DFT results

r2SCAN with spin–orbit coupling gives Ni4PdCu4 (I4/mmm) a Ni orbital moment for magnetization along [1 −1 0] of 0.047 μB and a Ni orbital magnetic moment (spin quantization axis along c) of 0.046 μB.
r2SCAN with HSE06 band edges predicts that a vacant fluorine site in monoclinic potassium lithium yttrium fluoride KLiYF5 (P21/c) (site 4e at 0.04 0.51 0.82) has a charge-state transition level (+/0) referenced to the VBM of 7.37 eV, a charge-state transition level (+/0) under the CBM of 2.19 eV, a charge-state transition level (0/-) referenced to the VBM of 8.71 eV and a charge-state transition level (0/-) under the CBM of 0.85 eV.
r²SCAN gives orthorhombic calcium copper phosphide Ca2Cu3P4 (Ibam) a reflectivity at 450 nm of 38 %, a reflectivity at 550 nm of 38 %, a reflectivity at 633 nm of 35 % and a reflectivity at 650 nm of 35 %.
r²SCAN predicts that ZnNpO4 (Cmmm) has a formation energy relative to the convex hull of 0.0 meV/atom, an atomisation energy per atom of 5.40 eV per atom, a theoretical density of 8.24 g/cm3 and an E_form (SOC) of -2.574 eV per atom.